Crystal	Method	Remark	Work function Φ of the detached electrode [eV]	Work of adhesion W_ad for rigid separation [J/m^2]
crystalline Hf3TiC4 electrode on a-ZrO2	r²SCAN	a learned potential made the glass	3.974	2.221